Compound & Symmetry & Theory & Result \\
\hline
C11H13NO2 & C2, No. 5 & r2SCAN+rVV10 & unit-cell volume 896.4 Å³; number of formula units Z 4 \\
FeB2 & Pmmn & MS-B86bl & unit-cell volume (Z = 2) 45.62 Å³; volume per atom 7.604 Å³ \\
KSbSe2 & P-1 & PBEsol & unit cell volume 480.5 Å³; number of formula units Z 4 \\
ordered In0.5Al0.5N & R3m, No. 160 & PBE & cell volume (hexagonal axes, 12 atoms) 159.2 Å³ \\
AuClF & C2/c & optB88-vdW & cell volume V (12 atoms) 241.8 Å³; volume per atom 20.15 Å³ \\
C18H12P4 & P-1 & rVV10 & unit cell volume 422.7 Å³; number of formula units Z 1 \\
Ca2Sb2Sn & Immm, No. 71 & r2SCAN+SOC & unit cell volume 294.8 Å³; number of atoms in the cell 10 \\
InNiPd4 & Cmmm, No. 65 & HSE06 & volume of the conventional unit cell (12 atoms) 183.0 Å³ \\
GeSbTa & P4/nmm, No. 129 & r2SCAN & cell volume 114.5 Å³; number of atoms in the cell 6 \\
Al2GaN2P & I-4m2, No. 119 & MS1 & cell volume V 164.1 Å³; number of atoms in the cell 12 \\
europium digermanide & P6/mmm, No. 191 & LDA & cell volume V 63.86 Å³; number of atoms in the cell 3 \\
HgS3SeZn3 & Amm2, No. 38 & HSE06 & unit cell volume 354.3 Å³; number of formula units Z 2 \\
Pb2ZnSe3 & P-3m1 & PBE & unit cell volume 157.1 Å³; number of atoms in the cell 6; volume per atom 26.19 Å³ \\
barium peroxide & Immm, No. 71 & r2SCAN & unit cell volume 109.7 Å³; number of atoms in the cell 6; volume per atom 18.28 Å³ \\
tolbachite (CuCl2) & C2/m & r2SCAN+U+rVV10 & unit cell volume (Z = 2) 126.8 Å³ \\
Cd5CuMg17S24Tl & P1, No. 1 & r2SCANh & unit cell volume 1109 Å³; number of atoms in the cell 48; volume per atom 23.10 Å³ \\